DFT results

Q: What does DFT-r2SCAN give for Ba8ZnSn2 (C2/m)?
A: The sizes of spin moments (with spin-orbit coupling, Zn) is 0.27 μB.

Q: What does r²SCAN+U give for Ca2MnTaO6 (P-1)?
A: The sizes of spin moments (with spin-orbit coupling, Mn) is 3.32 μB.

Q: What does DFT-r2SCAN give for CdIr2O6 (P-31m)?
A: The sizes of spin moments (with spin-orbit coupling, Ir) is 0.60 μB.

Q: What does DFT-r2SCAN give for Ni5Pt7 (Pm)?
A: The sizes of spin moments (with spin-orbit coupling, Ni) is 1.00 μB and the net spin moment (with spin-orbit coupling) is 6.43 μB per formula unit.

Task: estimate the DFT-r2SCAN result for Fr2KYbF6 (Fm-3m).
Answer: sizes of spin moments (with spin-orbit coupling, Yb) 0.89 μB and net spin moment (with spin-orbit coupling) 0.92 μB per formula unit

Task: estimate the DFT-r2SCAN result for TaNb6V (Cmmm).
Answer: sizes of spin moments (with spin-orbit coupling, V) 1.66 μB

Task: estimate the DFT-r2SCAN result for RuSbO4 (P2/c).
Answer: sizes of spin moments (with spin-orbit coupling, Ru) 0.62 μB

Q: What does DFT-r2SCAN give for Ca3Ce2PuN6 (C2/m)?
A: The sizes of spin moments (with spin-orbit coupling, Pu) is 3.39 μB and the net spin moment (with spin-orbit coupling) is 3.82 μB per formula unit.

Q: What does DFT-r2SCAN give for Li3Cr2PuSe6 (C2/m)?
A: The sizes of spin moments (with spin-orbit coupling, Cr) is 3.04 μB, the sizes of spin moments (with spin-orbit coupling, Pu) is 4.57 μB and the net spin moment (with spin-orbit coupling) is 10.86 μB per formula unit.

Task: estimate the DFT-r2SCAN result for NiRhIr (C2/m).
Answer: sizes of spin moments (with spin-orbit coupling, Ni) 0.53 μB, sizes of spin moments (with spin-orbit coupling, Rh) 0.24 μB and net spin moment (with spin-orbit coupling) 0.83 μB per formula unit

Task: estimate the DFT-r2SCAN result for Gd3Ta2N6 (I4/mmm).
Answer: sizes of spin moments (with spin-orbit coupling, Gd) 6.84 μB

Task: estimate the r²SCAN+U result for Rb4Ag3NpBr12 (Im-3m).
Answer: sizes of spin moments (with spin-orbit coupling, Np) 2.86 μB